{"compound": "orthorhombic ZrTiAs2Te2", "space_group": "No. 47", "method": "r²SCAN+rVV10", "M_tot per f.u. [μ_B]": 0.00}
{"compound": "tetragonal Li5Ni2H13", "space_group": "No. 123", "method": "r2SCAN meta-GGA", "M_tot per f.u. [μ_B]": 0.00}
{"compound": "tetragonal MgGa", "space_group": "No. 88", "method": "GGA-PBE", "M_tot per f.u. [μ_B]": 0.00}
{"compound": "monoclinic CeGd3N4", "space_group": "No. 13", "method": "r2SCAN meta-GGA", "M_tot per f.u. [μ_B]": 0.00}
{"compound": "orthorhombic Ca3Ir3In", "space_group": "No. 63", "method": "r2SCAN meta-GGA", "M_tot per f.u. [μ_B]": 0.00}
{"compound": "tetragonal GdCuAs2", "space_group": "No. 139", "method": "r2SCAN meta-GGA", "M_tot per f.u. [μ_B]": 0.00}
{"compound": "monoclinic LiCeO2", "space_group": "No. 14", "method": "r²SCAN+U", "M_tot per f.u. [μ_B]": 1.0}
{"compound": "monoclinic LiHC2O2", "space_group": "No. 14", "method": "r²SCAN+rVV10", "M_tot per f.u. [μ_B]": 0.00}
{"compound": "triclinic Li2CrMn2O7", "space_group": "No. 2", "method": "r2SCAN meta-GGA", "remark": "another spin order may be lower", "M_tot per f.u. [μ_B]": 7.99}
{"compound": "tetragonal Ta4VW2SnS2", "space_group": "No. 123", "method": "r2SCAN meta-GGA", "M_tot per f.u. [μ_B]": 0.00}
{"compound": "rhombohedral Eu3Sc4O9", "space_group": "No. 146", "method": "r2SCAN meta-GGA", "M_tot per f.u. [μ_B]": 21.00}
{"compound": "tetragonal Ca2TiFeO6", "space_group": "No. 123", "method": "WC", "remark": "another spin order may be lower", "M_tot per f.u. [μ_B]": 3.29}
{"compound": "rhombohedral Li3CaMnAs3", "space_group": "No. 148", "method": "r2SCAN meta-GGA", "M_tot per f.u. [μ_B]": 0.00}
{"compound": "trigonal Hg2SeS", "space_group": "No. 152", "method": "r²SCAN+rVV10", "M_tot per f.u. [μ_B]": 0.00}
{"compound": "NbNiCo2", "space_group": "P4/mmm", "method": "PBEsol+SOC", "M_tot per f.u. [μ_B]": 0.75}
{"compound": "cubic Pd2HfIn", "space_group": "No. 225", "method": "HSE06 hybrid DFT", "M_tot per f.u. [μ_B]": 0.00}